First-principles data

* Mg-Ag-Au compound MgAg2Au (space group I-4m2): r2SCAN meta-GGA main component Vzz of the EFG tensor at Mg -0.04 ×10²¹ V/m²
* La-Ni-Ga compound La3Ni4Ga2 (space group C2/m): r2SCAN meta-GGA La 5d projected DOS at the Fermi level (states/eV per La atom) 0.86, La 4f projected DOS at the Fermi level (states/eV per La atom) 0.078, Ni 3d projected DOS at the Fermi level (states/eV per Ni atom) 0.60, Ga 4s projected DOS at the Fermi level (states/eV per Ga atom) 0.033, Ga 4p projected DOS at the Fermi level (states/eV per Ga atom) 0.56